{"formula": "orthorhombic YbAuSi", "sg": "No. 44", "xc": "r2SCAN", "electrons per atom (filled shells, Si 3p)": 2.9, "band centre from the Fermi level (filled shells, Si 3p) [eV]": -3.67}
{"formula": "Mo3Te4", "sg": "R-3", "case": "-0.8% biaxial strain in the (11-20) plane", "xc": "PBEsol", "energy relative to the unstrained cell [meV/atom]": 0.535, "mean in-plane stress, positive in tension [GPa]": -0.506}
{"formula": "tetragonal Nb4Mo", "sg": "No. 87", "case": "biaxially strained by +0.5% in the (001) plane", "xc": "PBEsol", "remark": "without LO-TO splitting", "highest zone-center phonon frequency [cm-1]": 225}
{"formula": "rhombohedral Sr3NiRhO6", "sg": "No. 167", "xc": "r2SCAN+U", "magnetisation [T]": 0.079}